- Ti4NiZn5 intermetallic in P4/mmm, No. 123: DFT-r2SCAN elastic shear modulus 62.1 GPa, Young's modulus E 159 GPa, transverse contraction ratio 0.28, crystallographic density D_x 6.56 g/cm^3, B 122 GPa, A^U 2.2
- BaTiTe3 in P63/mmc: r2SCAN+rVV10 position of the reflectivity dip 650 nm, reflectance at the local minimum of the reflection spectrum 30 %